Compound & Space group & Theory & Hyperbolic window width [eV] & ⟨ε_2^inter⟩ (800–2500 nm) \\
\hline
ordered W5Ge0.5Si2.5 & I422 & r2SCAN & 0.00 & 56 \\
Mg2Tb Laves phase & - & r2SCAN & 0.00 & 42 \\
Hf2Ni3Cu2 & C2/m & r2SCAN & 0.00 & 47 \\
NiMo3 & Cmmm & r2SCAN & 0.00 & 47 \\
Zn2Ba & C2/m & r2SCAN & 0.00 & 38 \\
Al2PtPdZr2 & P-6m2 & r2SCAN & 0.00 & 33 \\
Ga8Ag2Pd3 & P2/m & r2SCAN & 0.00 & 55 \\
BaPdAg2Ga4 & R-3m & r2SCAN & 0.00 & 30 \\
LaYPt4Sn2 & P-6m2 & r2SCAN & 0.00 & 30 \\
Sc2HfIr & Cmcm & r2SCAN & 0.00 & 37 \\
Sn2AlAuBa & I4mm & r2SCAN & 0.00 & 24 \\
Al4Pd2Sc3 & C2/m & r2SCAN & 0.00 & 40 \\
GaCu2Mg2 & Immm & r2SCAN & 0.00 & 40 \\
Al11RhLa & C2/m & r2SCAN & 0.00 & 78 \\
AlCd3Sc4 & P4/mmm & r2SCAN & 0.00 & 21 \\
Zn5Pd6Sc & Cmmm & r2SCAN & 0.00 & 29 \\